formula & space group & method & result \\
\hline
Ta₂RhZn & P4/mmm, No. 123 & r²SCAN & unit-cell volume 253.1 Å³; number of formula units Z 4 \\
Li₂CdSiSe₄ & I-42m, No. 121 & r²SCAN & unit-cell volume 382.1 Å³; number of formula units Z 2 \\
Ti₅WAlSnO & Pmn2₁, No. 31 & PBEsol & unit-cell volume 271.1 Å³; number of atoms in the cell 18; volume per atom 15.06 Å³ \\
PbCl2 & Fm-3m & r²SCAN & unit-cell volume (12 atoms) 342.0 Å³; volume per atom 28.50 Å³ \\
LuSc2N3 & Immm & PBE & unit-cell volume 146.6 Å³; number of formula units Z 2; volume per atom 12.22 Å³ \\
Ca2LaGeP & P4mm & PBEsol & unit-cell volume (5 atoms) 158.0 Å³ \\
Pt₃P₂S₈ & P-3m1, No. 164 & r²SCAN+D4 & unit-cell volume 311.7 Å³; number of atoms in the cell 13 \\
distrontium cuprate (Sr₂CuO₃) & Immm, No. 71 & rMS-RPBEl & unit-cell volume (12 atoms) 181.5 Å³; volume per atom 15.13 Å³ \\
CaRhAl₄Si₂ & P4/mmm, No. 123 & HSE12s & unit-cell volume 141.3 Å³; number of atoms in the cell 8 \\
FePdP & P4/nmm, No. 129 & r²SCAN+rVV10 & unit-cell volume 75.09 Å³; number of formula units Z 2; volume per atom 12.51 Å³ \\
IrTi7 & Fm-3m & r²SCAN & unit-cell volume (32 atoms) 529.1 Å³; volume per atom 16.53 Å³ \\
Y₃LuZr₂P₆ & Amm2, No. 38 & r²SCAN & unit-cell volume (Z = 2) 501.5 Å³ \\